[r2SCAN] Sm3GaC (Pm-3m): intraband plasma frequency = 1.35 eV, √⟨v_F²⟩ = 2.70 ×10⁵ m/s, product of electrical resistivity ρ and carrier mean free path λ = 77.0 ×10⁻¹⁶ Ω m²
[r2SCAN] CaGaTeO5 (C2/c): intraband plasma frequency = 1.46 eV, √⟨v_F²⟩ = 3.28 ×10⁵ m/s, product of electrical resistivity ρ and carrier mean free path λ = 80.8 ×10⁻¹⁶ Ω m², smallest principal plasma frequency = 0.65 eV, max. plasma freq. = 2.27 eV, ρ × λ (best axis) = 36.1 ×10⁻¹⁶ Ω m²